Computed values

Compound & Symmetry & measured & Functional & Mean Grüneisen parameter at 300 K & Heat capacity at constant pressure at 300 K [J/(mol K)] & Entropy at 298.15 K [J/(mol K)] \\
\hline
ordered Mg0.5Hg0.5Te & P-4m2 & - & PBEsol & 0.319 & 48.02 & 92.46 \\
chalcopyrite copper thiogallate (CuGaS2) & I-42d & heat capacity 89.2 J/(mol K) (single crystal) & r²SCAN & 1.118 & 90.32 & 117.56 \\
β-cristobalite silicon(IV) oxide (SiO2) & I-42d & SiO2 (quartz, P3121): Grüneisen parameter 0.667, heat capacity 44.1 J/(mol K) (single crystal, at 273 or 293 K); SiO2 (γ-tridymite): standard entropy 10.4 cal/(mol K) (298 K, low-temperature form, below 390 K) & PBEsol & 0.437 & 45.45 & 42.81 \\
copper scandium oxide (CuScO2) & C2/m & - & r²SCAN & 0.473 & 78.28 & 86.52 \\